{"compound": "EuVSe4", "space_group": "I41/amd", "method": "DFT (PBEsol)", "remark": "another spin order may be lower", "magnetic moment [μB per formula unit]": 6.11}
{"compound": "NiPt2", "space_group": "Fm-3m", "method": "DFT (PBE)", "remark": "another spin order may be lower", "magnetic moment [μB per formula unit]": 1.75}
{"compound": "Sc4HfTiIn6", "space_group": "I4/mmm", "method": "DFT (r2SCAN)", "remark": "doubtful: two programs disagree under PBEsol; another spin order may be lower", "magnetic moment [μB per formula unit]": 3.32}
{"compound": "Cr4Mn5Sn2", "space_group": "R-3m", "method": "DFT (PBEsol)", "magnetic moment [μB per formula unit]": 0.00}